Simulation summary

Ca3FeSi2O8 in Pmc21 by HSE06, on the structure from r2SCAN+U -> electronic permittivity 2.92
ScIn3S6 in R3 by HSE06, with r2SCAN's spin-orbit correction -> calculated band gap in the cell 2.37 eV
Ba2GeTe2S2 in P21/m, (10-4) surface, ending in Ba0.5Te0.5 (out of Ba2GeTe2S2) over half a plane of Ba2GeTe2S2, Ba1.5GeTe1.5S2 (out of Ba2GeTe2S2) and Ba2GeTe2S2 by r2SCAN+rVV10 -> outer atoms move out from slab middle (Te) 0.04 Å, outer atoms move out from slab middle (Ba) -0.31 Å
La6Ag5Sn in Immm, no. 71 by DFT-r2SCAN -> states at the Fermi level per eV per atom of its element (La 5d) 1.51, states at the Fermi level per eV per atom of its element (La 4f) 0.11, states at the Fermi level per eV per atom of its element (Ag 4d) 0.091, states at the Fermi level per eV per atom of its element (Sn 5s) 0.027, states at the Fermi level per eV per atom of its element (Sn 5p) 0.30
SrRuO3 in C2/m, no. 12, 600 K by DFT-r2SCAN -> cubic forces at classical thermal displacements percent of harmonic 20, four phonon percent of heat carrying phonons scattering 9, tunnelling percent of conductivity 7
TlTbS2(10-110) surface in R-3m, no. 166, S termination above TlTb, from the bulk band edges by r2SCAN+rVV10 (remark: 4f levels left out) -> surface electron affinity 3.00 eV
V2WOs in Fm-3m, no. 225, Mössbauer hyperfine parameters of 189Os by DFT-r2SCAN -> isomer shift against a source of ¹⁸⁹Ir (Os) -1.38 mm/s, quadrupole coupling (Os) 0.00 mm/s
Sr2AgZn4Sn3 in P-4m2, no. 115 by DFT-r2SCAN -> states at Fermi level with spin-orbit coupling 0.30 per eV per atom
C9H14CdKN3O10 in P-1, no. 2 by r2SCAN+rVV10 -> nearest neighbours (O–H) 0.97 Å, nearest neighbours (C–H) 1.09 Å, nearest neighbours (C–O) 1.22 Å, nearest neighbours (C–N) 1.35 Å, nearest neighbours (Cd–N) 2.23 Å, nearest neighbours (K–O) 2.60 Å
VAl12 in Im-3 by DFT-r2SCAN -> energy of formation -0.07 eV per atom
Na4Al3Ge3O12I in P-43n, no. 218 by r2SCAN shifted to the HSE06 gap -> onset of direct absorption at 10 per μm 6.48 eV, direct absorption at 589 nm 0.00 per μm, efficiency of an ideal solar cell 0.5 μm thick by direct absorption 0.0 %
ZnGe2(NH3)2(CH3)2S4 in I212121, no. 24, start: r²SCAN by G₀W₀@r2SCAN -> least direct gap by G0W0 from r2SCAN 5.52 eV, excess of the least direct gap over the band gap by G0W0 from r2SCAN 0.00 eV
Sc2SbSe in R-3m by DFT-r2SCAN -> shear modulus 47.4 GPa, Young's modulus 118 GPa, Poisson ratio 0.24, density 5.28 g/cm³, hydrostatic bulk modulus 76.4 GPa, universal anisotropy index 0.77
AgCuAl2S4(102) surface in I-42m, no. 121, S termination above AgCuAl2S2, from the bulk band edges by DFT-HSE06 -> surface ionization energy 6.27 eV
Sr2Hf3O8 in C2/m, no. 12 by DFT-r2SCAN -> rms displacement at 298 K (Sr, a) 0.075 Å, rms displacement at 298 K (Sr, b) 0.080 Å, rms displacement at 298 K (Sr, c) 0.085 Å, rms displacement at 298 K (Hf, a) 0.075 Å, rms displacement at 298 K (Hf, b) 0.065 Å, rms displacement at 298 K (Hf, c) 0.063 Å
AuGeSb2 in I-42d, no. 122 by r2SCAN+rVV10 -> field gradient Vzz (Ge) 0.21 ×10²¹ V/m², field gradient's asymmetry (Ge) 0.00, quadrupole coupling size (Ge) 1.01 MHz, highest NQR line (Ge) 0.169 MHz, field gradient Vzz (Sb) -13.5 ×10²¹ V/m², field gradient's asymmetry (Sb) 0.98
Sr2Pb(OH)8 in P21/c by r2SCAN shifted to the HSE06 gap -> onset of direct absorption at 1 per μm 4.33 eV, calculated onset above band gap 0.12 eV, onset of direct absorption at 10 per μm 4.98 eV, direct absorption at 589 nm 0.00 per μm, efficiency of an ideal solar cell 0.5 μm thick by direct absorption 0.0 %
Cs2BaZnBi2 in Pmc21, no. 26 by r2SCAN+rVV10 -> states at the Fermi level 0.022 per eV per atom
Sr2RhNbO6 in Fm-3m, no. 225 by DFT-r2SCAN -> mean Bader charge (Sr) 1.65 e, mean Bader charge (Rh) 1.47 e, mean Bader charge (Nb) 2.79 e, mean Bader charge (O) -1.26 e
monoclinic ZrO2 in P21/c, C on O's site next to Ti on Zr's site by DFT-HSE06 (remark: some electrons of C_O–Ti_Zr(-3) may be the host's own; shallow levels aren't counted) -> lowest stable charge -3 e
NaInO2 in R-3m, no. 166 by PBE+D3 -> energy of formation -1.72 eV per atom
SrLaMg2Ru in P4/mmm, no. 123 by DFT-r2SCAN -> plasma frequency 4.35 eV, rms Fermi velocity 5.43 ×10⁵ m/s, resistivity times mean free path 14.9 ×10⁻¹⁶ Ω m², lowest plasma frequency 3.46 eV, highest plasma frequency 5.72 eV, resistivity times mean free path along best axis 8.73 ×10⁻¹⁶ Ω m²
A15 Nb3Cr by DFT-r2SCAN -> shear modulus 66 GPa, Young's modulus 174 GPa
TlGe2Se4 in Cm, no. 8 by r2SCAN+rVV10 -> field gradient Vzz (Tl) 15.0 ×10²¹ V/m², field gradient's asymmetry (Tl) 0.72
BaPdTl3 in I4mm, no. 107 by DFT-r2SCAN -> bulk modulus 46 GPa
Ba2GeNAs in P21/m, neutral H interstitial, 40-atom cell by DFT-r2SCAN -> largest shift of a host atom 0.189 Å
Ba2Ga6O11 in Pnnm, no. 58, point defect O_i by r2SCAN with HSE06 band edges (remark: further charges may be stable) -> zero phonon line (hole capture at charge -2) 2.40 eV
SrZr8Nb7C16 in P-1 by DFT-r2SCAN -> shear modulus 180 GPa, Young's modulus 434 GPa
ThFe2Si2 in I4/mmm by DFT-r2SCAN -> elastic constant (C11) 225 GPa, elastic constant (C12) 87.5 GPa, elastic constant (C13) 87.6 GPa, elastic constant (C33) 169 GPa, elastic constant (C44) 91.7 GPa, elastic constant (C66) 96.3 GPa
Hf4RhN2 in Cmcm, no. 63 by DFT-r2SCAN -> interband ε2 (0.5 eV) 64, interband ε2 (0.75 eV) 42, interband ε2 (1 eV) 27, interband ε2 (1.25 eV) 22, interband ε2 (1.5 eV) 21, interband ε2 (2 eV) 13
cubic SiGe(110)/cubic ZnS(110) heterojunction by r2SCAN+rVV10 (remark: not checked against measurements) -> valence offset (film less substrate) 1.96 eV
alpha-GeTe in R3m, no. 160 by r2SCAN+rVV10 -> mean phonon frequency (Ge) 114 cm-1, mean phonon frequency (Te) 96 cm-1